{"compound": "Na2InNpCl6", "space_group": "R3, #146", "method": "r2SCAN+rVV10", "electron density of states mass [m_e]": 18, "effective density of conduction states at 300 K [per cm³]": 1.9e+21, "distance to the next conduction band of its spin [eV]": 0.11, "distance to the conduction bottom of the other spin [eV]": 0.70, "hole density of states mass [m_e]": 20, "effective density of valence states at 300 K [per cm³]": 2.3e+21}